With r²SCAN, we obtain for glassy N0.4Si0.36W0.24 (remark: a learned potential made the glass; the alloy has partly unmixed) a DC electrical resistivity at 300 K in the Kubo–Greenwood formalism of 1300 uOhm cm. Calculations on amorphous Ti47Zr27Al26 with r²SCAN (remark: a learned potential made the glass; some cells are partly ordered) yield a DC electrical resistivity at 300 K in the Kubo–Greenwood formalism of 192 uOhm cm.